Crystal; Space group; Theory; Magnetic moment per formula unit [μB]
FeCoMn2; F-43m; r²SCAN; 12.11
Ga3 La2 Mg1; #69; r²SCAN; 0.31
ZrNbGa4; C2/m; r²SCAN; 0.00
O12 P2 Si1 Sn5; #4; r²SCAN+rVV10; 0.00
Al5 Ga3 O16 Zn4; #3; HSE; 0.00
Ba2 F6 Na1 Rb1; #14; r²SCAN; 0.00
Al1 Sc2 Tc1; #225; r²SCAN+rVV10; 0.00
Sb4 Te3; #160; rev-vdW-DF2; 0.00
Fe1 O2 Rb1; #136; r²SCAN+U; 0.00
Nb1 W1; #65; r²SCAN; 0.00
As1 Au1 Ba2; #166; r²SCAN; 0.00
C1 Mg1 N2; #58; r²SCAN+rVV10; 0.00
paramontroseite VO2; -; HSE; 1.00
Ga1 Ir2 Mn7 Os2; #119; SCAN; 2.73
K1 La1 O4 Pd1; #129; r²SCAN; 0.00
Li1 Te1 Tl1; #129; r²SCAN+rVV10; 0.00